Computed values

Crystal; Space group; Method; Result
LiCuZn2; Immm; PBEsol; "volume of the unit cell 100.5 Å³; number of atoms in the cell 8"
Hf2NbC2N; I4mm; PBEsol; "volume of the unit cell 138.3 Å³; number of formula units Z 2"
ordered Mg0.25Zn0.75Se; P-43m, no. 215; r2SCAN; volume of the unit cell (8 atoms) 188.9 Å³
Ta2Mo5; R-3m, no. 166; EAM (force field); "volume of the unit cell (hexagonal axes) 340.4 Å³; number of formula units Z 3; volume per atom 16.21 Å³"
Eu2H3S3Cl; Pm, no. 6; r2SCAN; "volume of the unit cell (Z = 1) 190.7 Å³; volume per atom 21.19 Å³"
TiSSe; P3m1, no. 156; PBE+D3(BJ); "volume of the unit cell 58.08 Å³; number of formula units Z 1; volume per atom 19.36 Å³"
KTlIn2Se4; P4/mcc, no. 124; r²SCAN+rVV10; "volume of the unit cell 447.0 Å³; number of formula units Z 2"
Sr2Zn; I4/mmm, no. 139; r2SCAN; "volume of the unit cell 224.5 Å³; number of formula units Z 2"
hexagonal-diamond Ge; P63/mmc; PET-OMat-S (machine-learned potential); "volume of the unit cell (4 atoms) 95.85 Å³; volume per atom 23.96 Å³"
alpha-MnMoO4; -; MS2; volume of the unit cell (48 atoms) 676.8 Å³
tetragonal YNbO4; -; PET-OMat-S (machine-learned potential); volume of the unit cell (Z = 4) 306.9 Å³
V2O5; P42/mbc, no. 135; HSE06; "volume of the unit cell 938.6 Å³; number of formula units Z 8"